DFT results

formula	space group	theory	Ca 3d partial density of states at the Fermi level per eV per Ca atom	Ge 4s partial density of states at the Fermi level per eV per Ge atom	Ge 4p partial density of states at the Fermi level per eV per Ge atom	N 2p partial density of states at the Fermi level per eV per N atom
tetragonal Ca2MgGeN	P4/mmm	r2SCAN	0.21	0.009	1.03	0.26